First-principles data

Au6 B1 Sn2 (#225)
functional: BLYP
volume of the conventional unit cell (Z = 4): 739.1 Å³
volume per atom: 20.53 Å³

B1 Ga2 N1 P2 (#8)
functional: DFT-r2SCAN
volume of the conventional unit cell (12 atoms): 170.0 Å³
volume per atom: 14.17 Å³

Heusler VFe2Al
functional: PET-OMat-S (machine-learned potential)
volume of the conventional unit cell: 185.4 Å³
number of atoms in the cell: 16
volume per atom: 11.59 Å³

antiperovskite Mn3InN (Pm-3m)
functional: DFT-r2SCAN
volume of the conventional unit cell: 67.90 Å³
number of atoms in the cell: 5

Al1 Ru1 Ti1 W1 (#216)
functional: DFT (LDA)
volume of the conventional unit cell: 226.4 Å³
number of formula units Z: 4

Hg1 K2 Se1 (#225)
functional: mBEEF
volume of the conventional unit cell: 523.3 Å³
number of formula units Z: 4

Cd2 S3 Se1 Sn2 (#6)
functional: MACE-MPA-0 (machine-learned potential)
volume of the conventional unit cell: 189.6 Å³
number of formula units Z: 1
volume per atom: 23.69 Å³

B2 Mn1 W1 (#26)
functional: DFT-PBE
volume of the conventional unit cell (8 atoms): 76.16 Å³

Ag1 Al3 Ba2 Ge4 (#115)
functional: DFT-r2SCAN
volume of the conventional unit cell: 228.2 Å³
number of formula units Z: 1
volume per atom: 22.82 Å³

Co1 Cu1 O6 Y2 (#148)
functional: DFT-r2SCAN
volume of the conventional unit cell (hexagonal axes): 317.0 Å³
number of formula units Z: 3

As4 Cu2 Ge1 Si1 (#121)
functional: BEEF-vdW
volume of the conventional unit cell: 349.1 Å³
number of atoms in the cell: 16

Rb1 S2 Tl1 (#187)
functional: SCAN+rVV10
volume of the conventional unit cell: 124.8 Å³
number of formula units Z: 1

MoVSi (P4/nmm)
functional: SCAN
volume of the conventional unit cell (Z = 2): 82.30 Å³
volume per atom: 13.72 Å³

Ba1 Ge1 O1 (#166)
functional: DFT-PBEsol
volume of the conventional unit cell (hexagonal axes): 440.2 Å³
number of atoms in the cell: 18

Al2 Cu1 (#47)
functional: DFT-HSE06
remark: doubtful: it relaxed to a cell whose proportions differ from the given one's by over 8%
volume of the conventional unit cell (6 atoms): 87.57 Å³

rhombohedral GeTe
functional: r²SCANh
volume of the conventional unit cell (hexagonal axes, 6 atoms): 168.6 Å³
volume per atom: 28.10 Å³

Ge1 Pd3 (#221)
functional: DFT-r2SCAN
volume of the conventional unit cell: 59.10 Å³
number of formula units Z: 1

Hf1 O6 Si1 Zn2 (#146)
functional: SevenNet-l3i5+D3(BJ) (machine-learned potential)
volume of the conventional unit cell (hexagonal axes, Z = 3): 302.4 Å³

Cu1 Sb1 Sr1 (#129)
functional: DFT-PBEsol
volume of the conventional unit cell (Z = 2): 148.5 Å³
volume per atom: 24.75 Å³

Cd1 Cl6 Mn1 Na2 (#146)
functional: rMS-RPBEl
volume of the conventional unit cell (hexagonal axes): 761.9 Å³
number of atoms in the cell: 30
volume per atom: 25.40 Å³

Mg2RhAl3 (P63/mmc)
functional: DFT-r2SCAN
volume of the conventional unit cell (12 atoms): 200.2 Å³
volume per atom: 16.68 Å³

Rh2 Sc1 Sn2 (#59)
functional: DFT-r2SCAN
volume of the conventional unit cell (10 atoms): 191.6 Å³

Cs1 Li3 S4 Ti1 (#215)
functional: r²SCANh
volume of the conventional unit cell (9 atoms): 253.8 Å³

Cd2 Hg2 Mg1 Te5 (#119)
functional: DFT-r2SCAN
volume of the conventional unit cell: 700.8 Å³
number of formula units Z: 2